{"formula": "Ni2PtO4", "sg": "#74", "xc": "r2SCAN+U", "net magnetization [Bohr magnetons per atom]": 0.00}
{"formula": "Rb2MgH4", "sg": "#62", "xc": "r2SCAN", "average volume per atom [A^3/atom]": 20.4}